First-principles data

* zircon-type TbAsO4, 600 K: DFT-r2SCAN phonon frequency below which 50% of the heat is carried for a grain size of 100 nm 76 cm^-1, phonon frequency below which 90% of the heat is carried for a grain size of 100 nm 254 cm^-1
* NaYMgWO6 in P2_1, #4: DFT-r2SCAN largest longitudinal component of the piezoelectric stress tensor in any direction 0.74 C m⁻², longitudinal piezoelectric d constant maximised over direction 3.4 pC/N, highest piezoelectric d constant for shear deformation 6.7 pC/N, absolute value of the hydrostatic piezoelectric charge coefficient 3.5 pC/N, largest longitudinal open-circuit electric field per unit uniaxial stress 24.2 mV m/N, largest squared electromechanical coupling coefficient for thickness vibration 1.6 %
* C9H10BF3N3P in P2_1, #4: r²SCAN+rVV10 average partial charge on carbon by Bader partitioning -0.05 e, average partial charge on hydrogen by Bader partitioning 0.09 e, average partial charge on boron by Bader partitioning 2.42 e, average partial charge on phosphorus by Bader partitioning 1.50 e, average partial charge on nitrogen by Bader partitioning -0.59 e, average partial charge on fluorine by Bader partitioning -0.86 e
* MgO (magnesium oxide), B–Na defect pair (B_{Mg}–Na_{Mg}): DFT-HSE06 (remark: some electrons of B_Mg(-2) may be the host's own) E_bind (energy released on pairing) for Fermi energy at the conduction band edge -0.06 eV
* Ga3AlAsSb3 in Cm, #8: DFT-HSE06 formation energy -0.30 eV atom⁻¹
* VNi3(112)/WSe2(0001) Schottky contact: r²SCAN+rVV10 with HSE06 band edges (remark: this method failed a lab check: a barrier's change between two metals on one substrate) ΦBn 0.683 eV, ΦBp 0.733 eV
* Ta2OTe4Br10 in P-1: r²SCAN+rVV10 theoretical lowest direct energy gap with spin–orbit effects 1.13 eV
* amorphous Si71P18Y11 oxide: r²SCAN+rVV10 (remark: a learned potential made the glass) volumetric mass density 2.62 g/cm3
* Sn2HfCl8 (tin hafnium chloride) in C2/m, #12: vdW-DF2 (remark: doubtful: it includes the strain energy of another functional's geometry) formation energy -1.73 eV atom⁻¹
* BaYMg17 in R3m: DFT-r2SCAN bulk modulus B 37 GPa
* Hf3S3SeTe2 in P31m, #157, +1.12% shear deformation between [11-20] and [0001]: r²SCAN+D3(BJ) softest optical mode frequency at q = 0 (negative if unstable) 62.23 cm^-1
* BiAlBr6 (bismuth aluminum bromide) in P-1, #2: r²SCAN+rVV10 average Bi vibrational frequency ωav 77 cm^-1, average Al vibrational frequency ωav 338 cm^-1, average Br vibrational frequency ωav 102 cm^-1
* C4H10CdCl4F6N2 in C2/c, #15: DFT-HSE06 theoretical bandgap 5.17 eV
* Y3ZnIn2 in P4/mmm: DFT-r2SCAN mean atomic volume 25.1 Å3/atom
* Sr2AuP in Fm-3m: PET-OMAD-S (machine-learned potential) VRH shear modulus G 29.17 GPa, Hill-averaged Young's modulus 73.12 GPa, single-crystal elastic constant C11 106.9 GPa, single-crystal elastic constant C12 20.60 GPa, single-crystal elastic constant C44 22.35 GPa, Poisson's ratio (Hill) 0.253
* GaN (gallium nitride), interstitial Au atom (Au_{i}), at the chemical potential limit most favorable to the defect: r²SCAN with HSE06 band edges (remark: further charges may be stable) formation energy E_f of the defect with charge +1 for a Fermi level at the top of the valence band 5.93 eV, formation energy E_f of the defect with charge -1 for a Fermi level at the top of the valence band 12.65 eV